DFT results

[rev-vdW-DF2] tin oxide SnO [Pmn2_1, no. 31]: cell volume V (Z = 2) = 76.17 Å³
[r²SCAN] ScKSnS4 [Imma]: unit-cell volume (Z = 4) = 726.3 Å³
[r2SCAN+rVV10] LiAgHgI4 [I-4]: conventional cell volume = 502.0 Å³, number of atoms in the cell = 14
[PBE+U] gadolinium cadmium cobalt sulfide Gd4CdCoS8 [F-43m, no. 216]: unit cell volume = 1417 Å³, number of formula units Z = 4, volume per atom = 25.30 Å³
[r²SCAN] CuAgGeS3 [P1]: unit-cell volume = 241.4 Å³, number of formula units Z = 2
[r2SCAN+rVV10] CaNi(CN)2 [P3m1, no. 156]: unit cell volume = 78.00 Å³, number of formula units Z = 1
[PET-OMat-S+D3(BJ) (machine-learned potential)] SnPtS2Se2 [Pm]: volume of the unit cell (Z = 1) = 126.7 Å³
[GGA-PBE] CaF2 [Pnma]: volume of the conventional unit cell = 155.2 Å³, number of atoms in the cell = 12